Crystal & Symmetry & System & Theory & Remark & Result \\
\hline
ordered Cs$_{0.5}$Na$_{0.5}$SnBr$_3$ & R3 & - & r2SCAN+rVV10 shifted to the HSE06 gap & - & refractive index in the long-wavelength limit 2.10; electronic dielectric constant 4.41; 589 nm refractive index 2.31; double refraction at long wavelengths 0.023; double refraction for 589 nm light 0.041; direct absorption edge (α = 1 μm⁻¹) 2.43 eV \\
MoF$_3$ & R$\bar{3}$c & - & r2SCAN+U & - & m$_h$ (∥ ab) 22 mₑ; m$_h$* along c 10 mₑ \\
Mo$_2$TiN & P6$_3$/mmc & - & PBEsol & - & average volume per atom 13 Å³ per atom \\
Cd$_3$Ga$_2$GeO$_8$ & Cm & V$_\text{O}^{0}$ (site 7 of 8), 28-atom cell & LDA & doubtful: the result may owe much to the strain of another method's geometry & calculated width of the largest electronic gap close to E$_F$ 0.558 eV; calculated occupied-unoccupied gap 0.558 eV \\
BaIn$_5$ & P6/mmm & - & r2SCAN & - & CIELAB lightness 89; a* coordinate in CIELAB color space -1; CIELAB b* (+ yellow, − blue) 1; chroma (C*$_{ab}$) 1 \\
Rb$_3$K$_2$AuBi$_2$ & R$\bar{3}$m & - & r2SCAN+rVV10 & - & electron effective mass m* 0.18 mₑ \\
U$_2$NiAgSn$_2$ & P$\bar{6}$m2 & - & PET-OMat-S (machine-learned potential) & without LO-TO splitting & highest optical phonon frequency at Γ 160 cm-1 \\
Ba$_4$In$_2$O$_7$ & Cmcm & - & r2SCAN+rVV10 & - & in-plane electron effective mass 0.41 mₑ; DOS effective mass m$_d$* of the conduction band 0.45 mₑ; conduction band effective density of states N$_c$ at room temperature 7.6e+18 per cm³; splitting between the lowest and second-lowest conduction bands 0.69 eV; effective mass of holes 2.9 mₑ; in-plane hole effective mass 1.9 mₑ \\
Y$_5$RuSi$_2$ & Pbam & - & r2SCAN & - & Y-4d N(E$_F$) per eV per Y atom 0.82; Ru-4d N(E$_F$) per eV per Ru atom 0.22; Si-3p N(E$_F$) per eV per Si atom 0.23 \\
K$_3$BP$_2$ & C2/c & - & r2SCAN+rVV10 & - & DOS effective mass m$_d$* of the conduction band 1.3 mₑ; conduction band effective density of states N$_c$ at room temperature 3.9e+19 per cm³; splitting between the lowest and second-lowest conduction bands 0.40 eV; effective mass of holes 1.6 mₑ; hole density-of-states effective mass 1.7 mₑ; effective density of states for holes at room temperature 5.7e+19 per cm³ \\
Sr$_2$ZnGeN & P2$_1$/m & - & r2SCAN & - & B$_0$ 51 GPa \\
ordered Ge$_{0.5}$Si$_{0.5}$C & P$\bar{4}$m2 & +2% biaxial strain in the (001) plane & mBEEF & - & average volume per atom 11 Å³ per atom \\
NbPd4Au & C2/m & - & r2SCAN & - & density of states at the Fermi level with spin-orbit coupling 0.78 per eV per atom \\
amorphous Bi69Al21Si10 oxide & - & - & r2SCAN+rVV10 & a learned potential made the glass; this method failed its lab check; its conductivities tend to be low & Allen–Feldman thermal conductivity κ$_{AF}$ at T = 600 K 0.573 W m⁻¹ K⁻¹ \\
YAgIn & P$\bar{6}$m2 & - & r2SCAN & - & average QTAIM atomic volume of Y 17.2 Å3; average QTAIM atomic volume of Ag 25.8 Å3; average QTAIM atomic volume of In 27.6 Å3 \\
wurtzite GaN & - & Mo diffusing interstitially, q=+2, unpaired electrons: 2 & r2SCAN & this method missed its lab check & migration energy within the (0 0 1) plane 1.31 eV \\